compound  symmetry  functional  result
CrRhPt2  P4/mmm  r2SCAN  bare plasma frequency ωpl 6.51 eV; RMS Fermi velocity 4.49 ×10⁵ m/s; resistivity–mean free path product (ρλ) 5.61 ×10⁻¹⁶ Ω m²; smallest principal plasma frequency 6.43 eV; maximum Drude plasma frequency 6.68 eV; ρ0λ along the best axis 5.29 ×10⁻¹⁶ Ω m²
PtVSe4  Cm  r2SCAN+rVV10  calculated minimum direct energy gap 0.58 eV; calculated fundamental gap including spin–orbit effects 0.24 eV
Li2CeMoO4  I-4m2  r2SCAN+U  magnetization M 0.00 μ_B/atom
I-42d AgGaTe2(101) on P-3m1 HfS2(0001)  -  r2SCAN+rVV10  work of separation W_sep 0.19 J/m^2; shortest nearest-neighbour distance across the interface 2.86 Å; interface dipole potential -0.21 eV